First-principles data

Formula; Symmetry; System; Method; Remark; Result; measured
Cu2CdGeSe3S; Cm; Ho on Cd's site; HSE06; 4f levels left out; "donor level (+/0) above E_v 1.01 eV; donor level (+/0) below E_c 0.01 eV"; -
Ag₂TiF₆; P4₂/mnm, no. 136; O at the F position (OF), crystallographic position 8j, x/a = 0.32, y/b = 0.32, z/c = 0.37; HSE06; further charges may be stable; "acceptor level (0/-) above E_v 1.43 eV; acceptor level (0/-) below E_c 2.79 eV"; -
LaY₃O₆; C2, no. 5; O self-interstitial (Oᵢ); r2SCAN with HSE06 band edges; further charges may be stable; "transition level (0/2-) above E_v 1.73 eV; transition level (0/2-) below E_c 3.46 eV"; -
sinoite (Si₂N₂O); -; silicon–oxygen divacancy (VSi–VO); r2SCAN; v_O–v_Si(-3) may not be converged; triple acceptor level (2-/3-) above E_v 3.44 eV; -
LaAgOTe; P4/nmm; O on Te's site; HSE06; -; "transition level (0/2-) above E_v 0.91 eV; transition level (0/2-) below E_c 1.48 eV; triple acceptor level (2-/3-) above E_v 2.27 eV; triple acceptor level (2-/3-) below E_c 0.13 eV; transition level (3-/4-) above E_v 2.33 eV; transition level (3-/4-) below E_c 0.07 eV"; -
SiC; P3m1, no. 156; P at the C position (PC), on the 1a site, fractional coordinates 0, 0, 0.55; HSE06; -; "donor level (+/0) above E_v 2.58 eV; donor level (+/0) below E_c 0.05 eV"; "SiC (4H, P63mc): defect level below the conduction band 54 meV (for P, donor, shallower of two levels); SiC (6H, P63mc): defect level below the conduction band 80 meV, or 0.08 eV (for P, donor, hexagonal site)"
Ag₃BO₃; R-3c, no. 167; B vacancy (VB); HSE06; further charges may be stable; "acceptor level (0/-) above E_v 1.37 eV; acceptor level (0/-) below E_c 0.85 eV"; -
Pb₃ZrTi₂O₉; Pmm2, no. 25; Eu at the Pb position (EuPb), on the 1a site, fractional coordinates 0, 0, 0; HSE06; -; "donor level (+/0) above E_v 2.09 eV; donor level (+/0) below E_c 1.29 eV"; -
grossite (CaAl₄O₇); -; H interstitial (Hᵢ); r2SCAN with HSE06 band edges; -; "transition level (+/-) above E_v 3.96 eV; transition level (+/-) below E_c 1.86 eV"; -
BaCu₆Ge₂S₈; Pbcm, no. 57; K at the Ba position (KBa); HSE06; -; "acceptor level (0/-) above E_v 0.09 eV; acceptor level (0/-) below E_c 2.00 eV"; -
arsenopyrite-type RuSbTe; P21/c; O on Te's site; r2SCAN with HSE06 band edges; further charges may be stable; "double donor level (2+/+) above E_v 0.14 eV; double donor level (2+/+) below E_c 0.93 eV; donor level (+/0) above E_v 0.43 eV; donor level (+/0) below E_c 0.64 eV; transition level (0/2-) above E_v 0.83 eV; transition level (0/2-) below E_c 0.24 eV"; -
ordered Hf₀.₅Zr₀.₅O₂; Pc, no. 7; Sc-Mg pair (ScHf–MgHf), chemically ordered alloy; PBE0; -; transition level (-/3-) above E_v 2.05 eV; -
Ag₂CdSiTeSe₃; Cm, no. 8; In at the Cd position (InCd); HSE06; -; "donor level (+/0) above E_v 1.19 eV; donor level (+/0) below E_c 0.02 eV"; -
ZnBeGe₂N₄; I-4, no. 82; C at the N position (CN); r2SCAN with HSE06 band edges; further charges may be stable; "acceptor level (0/-) above E_v 1.60 eV; acceptor level (0/-) below E_c 2.22 eV"; -
Pr₂(HPO₃)₃·H₂O; P2₁/c, no. 14; S at the O position (SO), 4e (0.19, 0.67, 0.64); r2SCAN with HSE06 band edges; "further charges may be stable; 4f levels left out"; "transition level (2+/0) above E_v 1.27 eV; transition level (2+/0) below E_c 6.16 eV"; -
CaCN₂; R-3m, no. 166; N self-interstitial (Nᵢ); DD-RSH-CAM; -; "donor level (+/0) above E_v 2.57 eV; donor level (+/0) below E_c 3.68 eV; acceptor level (0/-) above E_v 3.28 eV; acceptor level (0/-) below E_c 2.97 eV; double acceptor level (-/2-) above E_v 4.75 eV; double acceptor level (-/2-) below E_c 1.50 eV"; -